Calculated properties

r2SCAN+rVV10 predicts that As₂Te₂S in P-1 has an electron effective mass of 0.31 electron masses.
r2SCAN+rVV10 with HSE06 band edges predicts that a tetragonal PbBrF(001)/cubic Na₂Se(111) stack has a valence offset (film less substrate) of -3.00 eV and a conduction offset (film less substrate) of -2.69 eV.
r2SCAN with spin–orbit coupling gives AlNaTe₂ in I4/mcm a valence spin splitting of 0.00 meV, a valence spin splitting coefficient α of 0.00 eV Å, a conduction spin splitting of 0.00 meV and a conduction spin splitting coefficient α of 0.00 eV Å.
HSE06+BSE gives CaB₂F₈ in P-3m1 ((0001) in-plane biaxial strain of +0.8%) a binding energy of the lowest direct exciton of 1.914 eV, an energy of the lowest bright exciton of 8.666 eV and a refractive index at 589 nm with excitons of 1.412. In the lab, unstrained CaB2F8 (Pbca) shows a refractive index of 1.36 (single crystal, at 589 nm, middle principal value).
r²SCAN gives SnSrTeO₆ in P312 (for T = 300 K) a lattice thermal conductivity (a) of 10 W/(m K), a lattice thermal conductivity (b) of 10 W/(m K) and a lattice thermal conductivity (c) of 4.4 W/(m K).
r²SCAN predicts that Ca9ReO9 in P4/nmm has a surface energy of the lowest termination of the easiest face of 0.77 J/m² and a work function of the lowest termination of the easiest face of 1.15 eV.
r2SCAN+rVV10 predicts that Ta₂O₅–TiO₂–SiO₂ glass (63.9 mol% Ta₂O₅, 27.9 mol% TiO₂, 8.2 mol% SiO₂) (remark: a learned potential made the glass; this method failed its lab check; its conductivities tend to be low) has a Allen-Feldman thermal conductivity (100 K) of 0.365 W/(m K), a Allen-Feldman thermal conductivity (150 K) of 0.491 W/(m K), a Allen-Feldman thermal conductivity (200 K) of 0.581 W/(m K), a Allen-Feldman thermal conductivity (250 K) of 0.648 W/(m K), a Allen-Feldman thermal conductivity (400 K) of 0.765 W/(m K) and a Allen-Feldman thermal conductivity (500 K) of 0.805 W/(m K).
r²SCAN gives LiGaPO₄F in P-1 an energy above hull of 0.0 meV/atom, a cohesive energy of 5.04 eV/atom and a density of 3.80 g/cm³.